DFT results

r2SCAN gives NdCrOSe2 (C2/m) (remark: may be too low, without LO-TO splitting) a maximum phonon wavenumber of 521 cm-1.
HSE06 predicts that Mg on Nd's site in Ba2NdSbO6 (R-3) (remark: 4f levels left out) has a (1+/2+) CTL above the VBM of 0.33 eV, a (1+/2+) CTL below the CBM of 5.39 eV, a (0/1+) CTL above the VBM of 0.66 eV, a (0/1+) CTL below the CBM of 5.07 eV, a (1-/0) CTL above the VBM of 0.67 eV and a (1-/0) CTL below the CBM of 5.06 eV.
HSE06 gives Mg6TiO8 (Fm-3m) a theoretical electronic band gap of 5.47 eV.
perturbation theory (r2SCAN) gives YRhTe (F-43m) (temperature: 600, bands: hse06, carriers: holes, doping: 19) an AMSET input high-frequency relative permittivity of 14.8.
HISS gives the (11-20) surface of Mo2C (R-3m) (7.4 Å film) (remark: doubtful: it includes the strain energy of another functional's geometry) a surface energy of 3.58 J/m^2.
MEAM (force field) predicts that D022 VNi3 (I4/mmm) (+1.5% biaxial strain in the (001) plane, other dimensions held) has a minimum optical phonon frequency ω_min at the Γ point (imaginary modes negative) of 150.3 cm-1.
r2SCANh predicts that pyrochlore Hg2Ta2O7 has a theoretical min. direct gap of 2.46 eV, a theoretical E_g^SOC of 1.78 eV, a volumetric mass density of 10.18 g/cm^3 and a decomposition energy ΔE_d (compound minus competing phases) of -24 meV per atom. Experiment gives it a band gap of 1.8 eV.
r2SCAN gives Sc6SbAs2S3 (C2/m) a Sc 3d orbital occupancy per atom of 1.9, a centre of gravity of the occupied Sc 3d states with respect to the Fermi energy of -3.27 eV, a Sb 5s orbital occupancy per atom of 1.5, a centre of gravity of the occupied Sb 5s states with respect to the Fermi energy of -10.04 eV, a Sb 5p orbital occupancy per atom of 4.0 and a centre of gravity of the occupied Sb 5p states with respect to the Fermi energy of -2.97 eV.
r2SCAN gives Ca2Ir3AuGa4 (P-4m2) a partial DOS of Ca 3d states at E_F per eV and Ca atom of 0.24, a partial DOS of Ir 5d states at E_F per eV and Ir atom of 0.41, a partial DOS of Au 5d states at E_F per eV and Au atom of 0.068, a partial DOS of Ga 4s states at E_F per eV and Ga atom of 0.069 and a partial DOS of Ga 4p states at E_F per eV and Ga atom of 0.32.
rev-vdW-DF2 predicts that Ni(ClO4)2 (R-3) has an energy barrier for interlayer sliding of 3.69 meV/Å² and a barrier height for layer gliding (at the higher-barrier gap where there are two) of 3.69 meV/Å².
HSE06 predicts that the LuYO3(110) surface (C2) (top layer O, then YO, O and Y2O, from the bulk band edges) has a surface ionization potential of 5.94 eV.
r2SCAN gives Ca3RuO6 (R-3) (calculated at 600 K) a median mean free path of heat carriers of 21 nm, a median phonon group velocity (heat-carrying modes) of 3.2 km/s and a median τ_ph (heat carriers) of 5.5 ps.
HSE06 gives NaPd(SO4)2 (C2/m) a theoretical min. direct gap of 2.07 eV.
r2SCAN gives Pd3Ag7 (C2/m) a bulk modulus B_0 of 125 GPa.
r2SCAN+rVV10 gives CsRbWS4 (P21/m) an electron effective mass of 2.40 m0.
r2SCAN predicts that Cu2Ga2Se3S (C2) has an elastic stiffness C46 of -0.4 GPa.
r2SCAN predicts that K2Al2Si3O10 (Fdd2) has a specific isochoric heat capacity c_v at T = 298 K of 0.739 J g⁻¹ K⁻¹.
r2SCAN gives Ta6Zn7 (R-3m) a 400–700 nm absorption cross section per volume of a sphere in water in the small-particle limit of 14 μm²/μm³ and a 700–1350 nm absorption cross section per volume of a sphere in water in the small-particle limit of 4.4 μm²/μm³.
r2SCAN+rVV10 predicts that Tl2PrYSe4 (P2/m) has a m_e* along a of 0.44 m0, an electron effective mass along b of 0.71 m0 and a conduction-band effective mass normal to the (001) plane of 5.4 m0.
GFN1-xTB (tight binding) gives ordered WS1.75Se0.25 (Cm) (remark: doubtful: it relaxed to a cell whose proportions differ from the given one's by over 8%) a mean atomic volume of 17.3 Å³ per atom.
r2SCAN predicts that Cu3Au4Ga (Pmma) has an avg. Bader charge (Cu) of 0.35 e, an avg. Bader charge (Au) of -0.45 e and an avg. Bader charge (Ga) of 0.74 e.
HSE06 gives C10H8ClN3O2 (P-1) a theoretical min. direct gap of 2.66 eV and a theoretical E_g^SOC of 2.60 eV.
r2SCAN with HSE06 band edges predicts that substitutional chromium on the copper site in wurtzite-stannite Cu2CdGeS4 (Pmn21) (in the growth environment that most promotes this defect) has an energy of formation for net charge +2 with the electron chemical potential at the VBM of 1.26 eV, an energy of formation for net charge +1 with the electron chemical potential at the VBM of 0.82 eV and an energy of formation for net charge 0 with the electron chemical potential at the VBM of 1.74 eV.
r2SCAN+rVV10 predicts that Mn2RuTe6 (P-31m) has a formation enthalpy of -0.31 eV/atom.